Simulation summary

Formula & Space group & Method & Result \\
\hline
Ta2AgYTe6 & No. 8 & r2SCAN+rVV10 & unit-cell volume 586.4 Å³; number of formula units Z 2 \\
zinc-blende ZnTe & - & DFT-PBE & volume of the unit cell 234.1 Å³; number of atoms in the cell 8; volume per atom 29.26 Å³ \\